First-principles data

Within r²SCAN+rVV10 shifted to the HSE06 gap, C10H16N8O3 (I41) is found to have a refractive index at long wavelengths of 1.74, an electronic permittivity of 3.03, a refractive index at 589 nm of 1.79, a birefringence at long wavelengths of 0.226, a birefringence at 589 nm of 0.270 and a Abbe number of 21.
Within DFT-LDA, Mo₂TaW₂N₅ (P3m1) is found to have a density of states within about 0.2 eV of the Fermi level of 0.426 states/eV per atom.
EuHgGeSe₄ (Ama2) was studied in r²SCAN+U, where its mean spins with what they induce (Eu) equals 6.98 μB.
Within r2SCAN meta-GGA, Ti5MnPt6 (Immm) is found to have a magnetic moment of 0.0 μB/atom.
Within r²SCAN+rVV10, delafossite PtCoO₂ (011̄2) on a cubic FeCo (110) substrate is found to have a work of separation of 3.10 J/m², a shortest distance across of 1.94 Å and a contact potential of 0.15 eV.
CoPt2 (Immm) (spins parallel) was studied in vdW-DF2, where its density of states within about 0.4 eV of the Fermi level equals 1.321 states/eV per atom, its spin polarisation near the Fermi level equals -42.26 % and its largest spin moment on one atom equals 1.959 μB.
Mo₂WMn₆Si₃ (C2/m) was studied in HSE06 hybrid DFT, where its theoretical band gap equals 0.0 eV.
cubic perovskite cesium manganese fluoride was studied in r²SCAN+U, where its rms displacement along one axis at 0 K (Cs) equals 0.041 Å, its rms displacement along one axis at 0 K (Mn) equals 0.044 Å and its rms displacement along one axis at 0 K (F) equals 0.067 Å.